DFT results

r²SCAN run on CeAu4Cd2 in #139 finished: net spin moment = 0.00 Bohr magnetons per atom
r2SCAN+rVV10 run on TlCuSe in #129 finished: mean atoms-in-molecules (AIM) charge on Tl = 0.47 e, mean atoms-in-molecules (AIM) charge on Cu = 0.38 e, mean atoms-in-molecules (AIM) charge on Se = -0.85 e
r2SCAN+rVV10 run on C18H24CuN6O10 in #2 finished: E_hull = 198 meV/atom, cohesion energy = 4.76 eV/atom, crystallographic density Dx = 1.82 g cm⁻³
HSE06 run on ordered Na0.5Li0.5SbS2 in #5 finished: calculated band-gap energy = 1.26 eV
r2SCAN+rVV10 run on C13H13Cl4N2OSb in #2 finished: E_form = -0.28 eV/atom
PBEsol run on CaIn2Bi2(10-10) slab in #194, 8.0 Å film finished: vacuum work function = 4.00 eV
r2SCAN+rVV10 run on AgAu2Te4 in #88 finished: N(EF) with SOC = 0.43 per eV per atom
r²SCAN run on C14 HoOs2(0001) slab finished: vacuum work function = 2.72 eV
r²SCAN run on TaNi2Ir in #123 finished: ρλ along the worst axis = 34.6 ×10⁻¹⁶ Ω m²
r²SCAN run on SrMoMnP2 in #119 finished: volume per atom = 19.3 A^3/atom
r2SCAN+rVV10 run on film of rhombohedral NiTiO3 (0001) on rhombohedral GeSb2Te4 (0001) finished: work of separation (WoS) = 0.51 J/m^2, d_min (film–substrate) = 2.88 Å, interface dipole Δ = 0.39 eV
r2SCAN+rVV10 run on AgHg2AlSe4 in I-42m, (001) surface, ending in half a plane of Hg over 2 Se, from the bulk band edges finished: surface ionization potential = 5.52 eV
r2SCAN+U run on vanadium(IV) carbonate (V(CO3)2) in #14 (remark: without LO-TO splitting) finished: highest Γ-point phonon frequency = 1585 1/cm
r2SCAN+U run on MnSnF6 in #148 finished: in-plane (ab) electron effective mass = 0.65 m₀, electron effective mass along the c axis = 0.60 m₀
LDA run on NiAs-type titanium monosulfide finished: N(E) within ~0.4 eV of EF = 0.545 states/eV per atom
r2SCAN+U run on nickel arsenate (Ni3(AsO4)2) in #2 finished: θCW = -52 K